Computed values

Fm-3m HfN(100) on Fm-3m K2S(111); r2SCAN+rVV10 (remark: this method failed a lab check: work of separation); ideal work of separation: 0.32 J/m2
P21/c Ba3P14(010) on Pbam Ca2SnO4(101); r2SCAN+rVV10; ideal work of separation: 0.95 J/m2; shortest interfacial contact distance: 2.47 Å; interface dipole: 1.39 eV
tetragonal Ba2OTe(001)/defect chalcopyrite zinc aluminum selenide (100) junction; r2SCAN+rVV10; ideal work of separation: 0.21 J/m2; shortest interfacial contact distance: 3.40 Å; interface dipole: -0.25 eV
face-centered cubic thorium(100)/cubic magnesium selenide (100) junction; r2SCAN+rVV10 (remark: this method failed a lab check: work of separation); ideal work of separation: 1.02 J/m2